DFT results

wolframite-type TaScO4 was studied in MACE-MPA-0 (machine-learned potential), where its conventional cell volume (Z = 2) equals 143.7 Å³. AlInNSb (P3m1, trigonal) was studied in DFT (PBEsol), where its volume of the unit cell (Z = 1) equals 85.46 Å³. Within r²SCAN-L, LuCaNO (Pmma, orthorhombic) is found to have a volume of the unit cell (Z = 2) of 128.6 Å³. tetragonal YLiO2 (I41/amd, tetragonal) was studied in r2SCAN meta-GGA, where its unit-cell volume (Z = 4) equals 204.3 Å³ and its volume per atom equals 12.77 Å³. Within r2SCAN meta-GGA, Ni4Au3 (I4/mmm) is found to have a unit cell volume of 190.3 Å³ and a number of atoms in the cell of 14. OsTe2 (Pa-3, cubic) was studied in r2SCAN meta-GGA, where its conventional cell volume (12 atoms) equals 267.4 Å³. Within r2SCAN meta-GGA, PdNa2SiP2 (Ibam, orthorhombic) is found to have a unit cell volume of 433.9 Å³, a number of formula units Z of 4 and a volume per atom of 18.08 Å³. Within rSCAN, zinc-blende InN is found to have a unit cell volume of 124.0 Å³, a number of formula units Z of 4 and a volume per atom of 15.51 Å³. Pt2Be3Se5 (I-4m2, tetragonal) was studied in r2SCAN meta-GGA, where its cell volume equals 379.2 Å³, its number of atoms in the cell equals 20 and its volume per atom equals 18.96 Å³. Within rSCAN, InSc2YN4 (P-42m, tetragonal) is found to have a unit cell volume (8 atoms) of 124.0 Å³. Na2BeSiSe4 (I-4) was studied in r2SCAN meta-GGA, where its unit cell volume equals 375.7 Å³ and its number of formula units Z equals 2. Within SevenNet-l3i5 (machine-learned potential), Y2BaSe3 (C2/m, monoclinic) is found to have a cell volume V of 331.4 Å³, a number of atoms in the cell of 12 and a volume per atom of 27.62 Å³. Within MACE-MPA-0 (machine-learned potential), alpha-GeTe (R3m, rhombohedral) is found to have a unit cell volume (hexagonal axes, 6 atoms) of 171.5 Å³. SnPbGe4 (Imm2) was studied in PET-OMAD-S (machine-learned potential), where its conventional cell volume equals 327.7 Å³ and its number of atoms in the cell equals 12. Within r2SCAN meta-GGA, TiSrN2 (P4/nmm, tetragonal) is found to have a unit-cell volume (8 atoms) of 115.9 Å³. Within DFT (PBE), Ba2ZnBi2 (Ibam) is found to have a conventional cell volume of 772.5 Å³, a number of atoms in the cell of 20 and a volume per atom of 38.63 Å³.